First-principles data

Q: What does r²SCAN give for Sc3Mg2Ag in P4/mmm?
A: The volume of the conventional unit cell (6 atoms) is 132.4 Å³ and the volume per atom is 22.07 Å³.

Task: estimate the LDA result for tin selenide (SnSe) in P6_3/mmc.
Answer: volume of the conventional unit cell (Z = 2) 102.2 Å³ and volume per atom 25.55 Å³

Q: What does SevenNet-l3i5 (machine-learned potential) give for ordered Mg0.25Zn0.75O in P3m1?
A: The volume of the conventional unit cell (8 atoms) is 98.93 Å³ and the volume per atom is 12.37 Å³.

Q: What does HSE give for Pb3BiP3O12 in Cc?
A: The volume of the conventional unit cell (Z = 4) is 1153 Å³.

Q: What does HSE give for lithium cyanamide (Li2CN2) in R-3m?
A: The volume of the conventional unit cell (hexagonal axes) is 159.3 Å³ and the number of formula units Z is 3.

Task: estimate the GGA-PBE result for Co14Cr3Pr2 in R-3m.
Answer: volume of the conventional unit cell (hexagonal axes, 57 atoms) 739.9 Å³ and volume per atom 12.98 Å³

Q: What does GGA-PBEsol give for Ti2ZrHfN4 in Pmmm?
A: The volume of the conventional unit cell is 84.71 Å³ and the number of formula units Z is 1.

Q: What does GGA-PBEsol give for ZnCP2 in I-42d?
A: The volume of the conventional unit cell is 755.0 Å³ and the number of atoms in the cell is 32.

Task: estimate the PET-OMat-S (machine-learned potential) result for Mg5SrSe6 in C2/m.
Answer: volume of the conventional unit cell 543.2 Å³, number of formula units Z 2 and volume per atom 22.64 Å³

Q: What does r²SCAN give for Zn2NbTiZr8Sb4 in I-42m?
A: The volume of the conventional unit cell (Z = 2) is 659.2 Å³ and the volume per atom is 20.60 Å³.

Task: estimate the r²SCAN result for Au3PtIr2La6 in C2/m.
Answer: volume of the conventional unit cell 676.3 Å³, number of formula units Z 2 and volume per atom 28.18 Å³

Q: What does r²SCAN give for Ir2SrAs2 in I4/mmm?
A: The volume of the conventional unit cell is 201.9 Å³ and the number of atoms in the cell is 10.

Q: What does WC give for TeSe in P4/mmm?
A: The volume of the conventional unit cell is 53.44 Å³ and the number of formula units Z is 1.

Task: estimate the optB88-vdW result for NiPtRu2 in P3m1.
Answer: volume of the conventional unit cell (Z = 1) 55.06 Å³

Q: What does GGA-PBEsol give for In2B2N3P in P3m1?
A: The volume of the conventional unit cell is 97.00 Å³ and the number of formula units Z is 1.

Q: What does r²SCAN give for SnTl2Sb in P4mm?
A: The volume of the conventional unit cell (Z = 1) is 121.8 Å³.

Q: What does HSE06+D3 give for copper diphosphide (CuP2) in P2_1/c?
A: The volume of the conventional unit cell is 184.4 Å³ and the number of atoms in the cell is 12.

Task: estimate the OFR2 result for bismuth nickelate (BiNiO3) in R-3c.
Answer: volume of the conventional unit cell (hexagonal axes, Z = 6) 326.5 Å³

Task: estimate the LDA result for Sn2SiC in Cm.
Answer: volume of the conventional unit cell (16 atoms) 331.8 Å³ and volume per atom 20.74 Å³

Q: What does r²SCAN give for ZrLi2S3 in C2/m?
A: The volume of the conventional unit cell is 432.7 Å³ and the number of formula units Z is 4.

Q: What does PET-OMat-S (machine-learned potential) give for AlB5N6 in P3m1?
A: The volume of the conventional unit cell is 80.55 Å³ and the number of atoms in the cell is 12.

Task: estimate the MS2 result for gallium antimonide (GaSb).
Answer: volume of the conventional unit cell 227.9 Å³ and number of atoms in the cell 8

Q: What does PET-OMat-S (machine-learned potential) give for TaCaO2 in C2/m?
A: The volume of the conventional unit cell (8 atoms) is 95.14 Å³.

Q: What does r²SCAN give for chalcopyrite zinc germanium arsenide?
A: The volume of the conventional unit cell (Z = 4) is 360.8 Å³.

Task: estimate the r²SCAN result for CsAsF6 in R-3.
Answer: volume of the conventional unit cell (hexagonal axes) 407.0 Å³ and number of atoms in the cell 24

Q: What does r²SCAN+rVV10 give for Nb2SeS2 in P2_1/m?
A: The volume of the conventional unit cell is 189.7 Å³ and the number of formula units Z is 2.

Task: estimate the optB86b-vdW result for CuTlKCl3 in Cmcm.
Answer: volume of the conventional unit cell (Z = 4) 612.7 Å³

Task: estimate the r²SCAN+rVV10 result for Ba2GeBr in Pnma.
Answer: volume of the conventional unit cell (Z = 4) 558.7 Å³

Q: What does CHGNet 0.3.0+D3(BJ) (machine-learned potential) give for HgCdS2 in P-4m2?
A: The volume of the conventional unit cell is 102.5 Å³, the number of formula units Z is 1 and the volume per atom is 25.62 Å³.

Q: What does r²SCAN give for LaBaNa3O4 in P2_1/m?
A: The volume of the conventional unit cell (18 atoms) is 306.2 Å³.

Q: What does r²SCAN give for RuAlSr2O6 in R-3m?
A: The volume of the conventional unit cell (hexagonal axes, 60 atoms) is 722.4 Å³.

Q: What does GGA-PBEsol give for zinc-blende hafnium nitride?
A: The volume of the conventional unit cell is 115.3 Å³ and the number of formula units Z is 4.